Calculated properties

Calculations on AsCu3O8Zn (R-3m, rhombohedral) with r²SCAN yield a unit cell volume (hexagonal axes, 39 atoms) of 401.7 Å³.

Calculations on GeN8Si3Zr2 (R-3m, rhombohedral) with GGA-PBEsol yield a unit-cell volume (hexagonal axes) of 431.2 Å³ and a number of formula units Z of 3.

With r²SCAN, we obtain for WMoPt2 (I4/mmm) a cell volume V of 121.7 Å³ and a number of formula units Z of 2.

Calculations on AgC3Zn5 (P3, trigonal) with r²SCAN yield a unit cell volume (72 atoms) of 964.1 Å³.

Calculations on copper(I) tetracyanoborate (P-43m, cubic) with WC yield a volume of the conventional unit cell (Z = 1) of 155.5 Å³.

With r2SCAN+rVV10, we obtain for Ag5Bi4S5Se4 (I4/mmm, tetragonal) a unit cell volume (Z = 2) of 817.2 Å³ and a volume per atom of 22.70 Å³.

Calculations on Ag3F4 (I4/mmm) with r²SCAN yield a unit cell volume of 207.6 Å³ and a number of formula units Z of 2.

With MACE-MPA-0 (machine-learned potential), we obtain for SnO2 (Cc) a volume of the unit cell (Z = 8) of 553.2 Å³ and a volume per atom of 23.05 Å³.

Calculations on BaGaAlSe4 (P4/nbm) with GGA-PBEsol yield a unit cell volume of 391.9 Å³ and a number of atoms in the cell of 14.

With GGA-PBEsol, we obtain for Cu4Ni2PtRh (Fmm2, orthorhombic) a volume of the conventional unit cell of 382.5 Å³ and a number of formula units Z of 4.

With r²SCAN, we obtain for S4SiZn2 (C222_1, orthorhombic) a unit-cell volume of 584.9 Å³ and a number of formula units Z of 4.

With r²SCAN, we obtain for lanthanum disilicide (Cmmm, orthorhombic) a unit cell volume (30 atoms) of 651.0 Å³.

Calculations on MgZn (Pmma, orthorhombic) with GGA-PBEsol yield a unit cell volume (4 atoms) of 68.61 Å³.

Calculations on MgPdY2 (P4/mmm, tetragonal) with r²SCAN yield a cell volume (4 atoms) of 97.76 Å³.

Calculations on Cu2FeNi9 (P4/mmm, tetragonal) with PET-OMat-S (machine-learned potential) yield a unit cell volume (12 atoms) of 131.7 Å³ and a volume per atom of 10.97 Å³.

With r²SCAN, we obtain for BrInPb3S3 (P3m1, trigonal) a cell volume V (Z = 1) of 232.7 Å³.

Calculations on β-tin nitride with r²SCAN yield a unit cell volume (Z = 2) of 233.6 Å³.

Calculations on cubic tantalum nitride with r²SCAN yield a unit cell volume of 84.96 Å³ and a number of atoms in the cell of 8.

With LDA, we obtain for Ca2MgNSb (P4/mmm, tetragonal) a unit cell volume of 98.30 Å³, a number of formula units Z of 1 and a volume per atom of 19.66 Å³.

Calculations on AuCaSnZn2 (I4mm, tetragonal) with PET-MAD-S 1.6 (machine-learned potential) yield a conventional cell volume of 213.6 Å³ and a number of atoms in the cell of 10.

Calculations on V6RuGe (Pm-3) with AM05 yield a volume of the conventional unit cell of 104.4 Å³, a number of atoms in the cell of 8 and a volume per atom of 13.05 Å³.

With r²SCAN, we obtain for AlMo2Nb (Cmmm, orthorhombic) a conventional cell volume of 1912 Å³ and a number of atoms in the cell of 120.

With r²SCAN, we obtain for inverse Heusler AlCoMn2 (remark: doubtful) a unit-cell volume (16 atoms) of 207.4 Å³.

Calculations on F6KRh (R-3, rhombohedral) with HISS yield a volume of the unit cell (hexagonal axes, 24 atoms) of 373.2 Å³.